Calculated properties

DFT-r2SCAN run on TiGeO4 (space group P-421m) finished: net magnetic moment per formula unit = 0.00 μB
DFT-PBE run on Rh2La3Te2 (space group R-3m) finished: total magnetic moment per formula unit = 0.00 μB
r²SCAN+U+rVV10 run on Ni(OH)2 (space group Cm) finished: magnetic moment = 0.00 μB/formula unit
DFT-r2SCAN run on CoHf2H5 (space group I4cm) finished: total spin moment = 1.11 μB/formula unit